Simulation summary

compound; space group; method; result
GeSi3C3Sn; Cm; PET-OMAD-S (machine-learned potential); cell volume (16 atoms) 223.2 Å³
Fe2Ga3; P-3m1; r²SCAN; cell volume (Z = 1) 73.55 Å³
In3GaAs4; Pm-3m; GGA-PBEsol; "cell volume 173.8 Å³; number of formula units Z 1"
Cd3HgSe4; P3m1; r²SCAN; "cell volume 232.4 Å³; number of formula units Z 1"
CdYAl; P63/mmc; r²SCAN; cell volume (Z = 2) 137.3 Å³
BaSrZrTiO6; F-43m; GGA-PBEsol; "cell volume 529.4 Å³; number of atoms in the cell 40"
Cs3BrI2; P-3m1; N12; cell volume (6 atoms) 335.3 Å³
LiScCu2Sb2; R3m; HSE; "cell volume (hexagonal axes, 18 atoms) 349.0 Å³; volume per atom 19.39 Å³"
SnGe2SeTe2; P3m1; PET-OMat-S (machine-learned potential); cell volume (6 atoms) 171.1 Å³
BaIn2UBr8; P2/m; r²SCAN+U; "cell volume 492.2 Å³; number of formula units Z 1"
YPt2Si2; P4/nmm; WC; "cell volume 171.2 Å³; number of formula units Z 2; volume per atom 17.12 Å³"
Sr2LiO2Br; R-3m; r²SCAN; cell volume (hexagonal axes, Z = 3) 396.3 Å³
CuNi; P4/nmm; PET-OMat-S (machine-learned potential); "cell volume 44.87 Å³; number of formula units Z 2"
MgSc2PbO6; P-6m2; GGA-PBE; "cell volume 128.7 Å³; number of formula units Z 1; volume per atom 12.87 Å³"
TbAlB4; Pbam; r²SCAN; "cell volume 246.0 Å³; number of formula units Z 4"
MoNbSe4; P-6m2; GFN1-xTB (tight binding); "cell volume 112.7 Å³; number of atoms in the cell 6"
CdZnTe2; P3m1; DFT-LDA; "cell volume 120.0 Å³; number of atoms in the cell 4; volume per atom 29.99 Å³"
ordered Rb0.75K0.25Br; Pm-3m; r²SCAN; "cell volume (8 atoms) 322.5 Å³; volume per atom 40.31 Å³"
Ga3BAs4; Cm; AM05; cell volume (Z = 2) 323.6 Å³
La2Al3Sn; Pmm2; r²SCAN; "cell volume (Z = 1) 157.7 Å³; volume per atom 26.28 Å³"
FeZn; Pm-3m; SCAN; "cell volume 25.17 Å³; number of atoms in the cell 2"
ordered Zr0.5Hf0.5O2; Cmmm; PET-OMat-S (machine-learned potential); "cell volume 154.7 Å³; number of atoms in the cell 12"
Ti2WAl; P4/mmm; DFT-LDA; cell volume (Z = 1) 61.31 Å³
BaSr3Ca2O6; C2/m; GGA-PBEsol; "cell volume 393.9 Å³; number of formula units Z 2"